Crystal, Symmetry, Functional, Result
Sn2Sc5Sb, I4/mcm, v2-sregTM, density of states within about 0.4 eV of the Fermi level 1.132 states/eV per atom
calcium scandate(130), Cmcm, DFT (r2SCAN), adsorption energy of whole CH4 in r2SCAN -0.14 eV
CoTi10As5, I422, DFT (r2SCAN), states at the Fermi level per eV per atom of its element (Ti 3d) 0.89; states at the Fermi level per eV per atom of its element (Co 3d) 0.77; states at the Fermi level per eV per atom of its element (As 4s) 0.007; states at the Fermi level per eV per atom of its element (As 4p) 0.050
HgAg2Rb3F9, P-3m1, DFT (r2SCAN), field gradient Vzz (Ag) 3.42 ×10²¹ V/m²; field gradient's asymmetry (Ag) 0.01